[r2SCAN + SOC] RbBe2MoF8 (rubidium beryllium molybdenum fluoride) [R-3]: spin magnetization = 0.21 T
[r2SCAN + SOC] CrMnNi14 intermetallic [P4/mmm]: spin magnetization = 1.08 T
[r2SCAN + SOC] WCo3 intermetallic [I4/mmm]: spin magnetization = 0.55 T
[r2SCAN + SOC] CrCo2GaC (chromium cobalt gallium carbide) [P4/mmm]: spin magnetization = 0.79 T
[r2SCAN + SOC] MgCoZn2 intermetallic [I4/mmm]: spin magnetization = 0.23 T
[r2SCAN + SOC] Y2CrNiSi2C [Cm]: spin magnetization = 0.15 T
[r2SCAN + SOC] Zn2FeV3O8 [R-3m]: spin magnetization = 0.08 T
[r2SCAN + SOC] Fe8Si (iron silicide) [I4/mmm]: spin magnetization = 2.29 T